Simulation summary

| compound | symmetry | functional | result |
|---|---|---|---|
| GaZn4Ba2 | P21/m, No. 11 | r²SCAN | states at the Fermi level per eV per atom of its element (Ba 5d) 1.03; states at the Fermi level per eV per atom of its element (Zn 3d) 0.009; states at the Fermi level per eV per atom of its element (Ga 4s) 0.063; states at the Fermi level per eV per atom of its element (Ga 4p) 0.64 |
| PtYP | P-6m2, No. 187 | r²SCAN | states at the Fermi level per eV per atom of its element (Y 4d) 0.54; states at the Fermi level per eV per atom of its element (Pt 5d) 0.17; states at the Fermi level per eV per atom of its element (P 3p) 0.18 |
| Ir3Mn2Ti | Cmmm, No. 65 | r²SCAN | states at the Fermi level per eV per atom of its element (Ti 3d) 0.12; states at the Fermi level per eV per atom of its element (Mn 3d) 0.19; states at the Fermi level per eV per atom of its element (Ir 5d) 0.41 |
| Zn(NH3)2Cl | C2/c | r2SCAN+rVV10 | states at the Fermi level per eV per atom of its element (Zn 3d) 0.006; states at the Fermi level per eV per atom of its element (N 2p) 0.022; states at the Fermi level per eV per atom of its element (H 1s) 0.00; states at the Fermi level per eV per atom of its element (Cl 3p) 0.006 |
| InLa2Si2 | P4/mbm, No. 127 | r²SCAN | states at the Fermi level per eV per atom of its element (La 5d) 0.51; states at the Fermi level per eV per atom of its element (La 4f) 0.084; states at the Fermi level per eV per atom of its element (In 5s) 0.22; states at the Fermi level per eV per atom of its element (In 5p) 0.20; states at the Fermi level per eV per atom of its element (Si 3p) 0.22 |
| ZnNi2Th | R-3m, No. 166 | r²SCAN | states at the Fermi level per eV per atom of its element (Th 6d) 0.60; states at the Fermi level per eV per atom of its element (Th 5f) 0.21; states at the Fermi level per eV per atom of its element (Ni 3d) 0.29; states at the Fermi level per eV per atom of its element (Zn 3d) 0.014 |
| Au3Nb2 | I4/mmm, No. 139 | r²SCAN | states at the Fermi level per eV per atom of its element (Nb 4d) 1.10; states at the Fermi level per eV per atom of its element (Au 5d) 0.15 |
| PtCo2Sb6 | P-31m, No. 162 | r²SCAN | states at the Fermi level per eV per atom of its element (Co 3d) 0.64; states at the Fermi level per eV per atom of its element (Pt 5d) 0.10; states at the Fermi level per eV per atom of its element (Sb 5s) 0.020; states at the Fermi level per eV per atom of its element (Sb 5p) 0.44 |
| Ca2Ni6P5 | I4/mmm | r²SCAN | states at the Fermi level per eV per atom of its element (Ca 3d) 0.26; states at the Fermi level per eV per atom of its element (Ni 3d) 0.69; states at the Fermi level per eV per atom of its element (P 3p) 0.33 |
| ZnPd14Hf | P4/mmm, No. 123 | r²SCAN | states at the Fermi level per eV per atom of its element (Hf 5d) 0.17; states at the Fermi level per eV per atom of its element (Pd 4d) 0.90; states at the Fermi level per eV per atom of its element (Zn 3d) 0.005 |
| SnGa3Ni4La2 | P-4m2, No. 115 | r²SCAN | states at the Fermi level per eV per atom of its element (Sn 5p) 0.35 |
| AuPd3B | Pm-3m, No. 221 | r²SCAN | states at the Fermi level per eV per atom of its element (Pd 4d) 0.065; states at the Fermi level per eV per atom of its element (Au 5d) 0.028; states at the Fermi level per eV per atom of its element (B 2p) 0.092 |
| Sn2Ni4La | I4/mcm, No. 140 | r²SCAN | states at the Fermi level per eV per atom of its element (La 5d) 0.60; states at the Fermi level per eV per atom of its element (La 4f) 0.051; states at the Fermi level per eV per atom of its element (Ni 3d) 0.55; states at the Fermi level per eV per atom of its element (Sn 5s) 0.034; states at the Fermi level per eV per atom of its element (Sn 5p) 0.34 |
| Ag5Mg7Ca | Imm2, No. 44 | r²SCAN | states at the Fermi level per eV per atom of its element (Ca 3d) 0.68; states at the Fermi level per eV per atom of its element (Ag 4d) 0.029 |
| ZrGe2 | Cmcm, No. 63 | r²SCAN | states at the Fermi level per eV per atom of its element (Zr 4d) 0.39; states at the Fermi level per eV per atom of its element (Ge 4s) 0.047; states at the Fermi level per eV per atom of its element (Ge 4p) 0.13 |
| OsAl | Pm-3m | r²SCAN | states at the Fermi level per eV per atom of its element (Os 5d) 1.03; states at the Fermi level per eV per atom of its element (Al 3p) 0.14 |
| GaAu2LaSi | P4/nmm, No. 129 | r²SCAN | states at the Fermi level per eV per atom of its element (La 5d) 0.58; states at the Fermi level per eV per atom of its element (La 4f) 0.10; states at the Fermi level per eV per atom of its element (Au 5d) 0.093; states at the Fermi level per eV per atom of its element (Ga 4s) 0.053; states at the Fermi level per eV per atom of its element (Ga 4p) 0.28; states at the Fermi level per eV per atom of its element (Si 3p) 0.32 |
| AlNi3Ca2Ge4 | P-4m2, No. 115 | r²SCAN | states at the Fermi level per eV per atom of its element (Ca 3d) 0.26; states at the Fermi level per eV per atom of its element (Ni 3d) 0.50; states at the Fermi level per eV per atom of its element (Al 3p) 0.13; states at the Fermi level per eV per atom of its element (Ge 4s) 0.035; states at the Fermi level per eV per atom of its element (Ge 4p) 0.36 |
| Co3HfSc2 | P-3m1, No. 164 | r²SCAN | states at the Fermi level per eV per atom of its element (Sc 3d) 0.27; states at the Fermi level per eV per atom of its element (Hf 5d) 0.45; states at the Fermi level per eV per atom of its element (Co 3d) 0.16 |
| Ni5Si3 | Cmmm, No. 65 | r²SCAN | states at the Fermi level per eV per atom of its element (Ni 3d) 0.43; states at the Fermi level per eV per atom of its element (Si 3p) 0.24 |
| Ba4SbP | P4/mmm | r2SCAN+rVV10 | states at the Fermi level per eV per atom of its element (Ba 5d) 0.61; states at the Fermi level per eV per atom of its element (Sb 5s) 0.021; states at the Fermi level per eV per atom of its element (Sb 5p) 0.082; states at the Fermi level per eV per atom of its element (P 3p) 0.073 |
| La3ScSi2 | Immm | r²SCAN | states at the Fermi level per eV per atom of its element (La 5d) 0.78; states at the Fermi level per eV per atom of its element (La 4f) 0.088; states at the Fermi level per eV per atom of its element (Sc 3d) 1.04; states at the Fermi level per eV per atom of its element (Si 3p) 0.18 |
| Zn5Cu4Ni | P4/mmm, No. 123 | r²SCAN | states at the Fermi level per eV per atom of its element (Ni 3d) 0.80; states at the Fermi level per eV per atom of its element (Cu 3d) 0.069; states at the Fermi level per eV per atom of its element (Zn 3d) 0.008 |
| AlZnZr | P63/mmc, No. 194 | r²SCAN | states at the Fermi level per eV per atom of its element (Zr 4d) 0.74; states at the Fermi level per eV per atom of its element (Zn 3d) 0.016; states at the Fermi level per eV per atom of its element (Al 3p) 0.13 |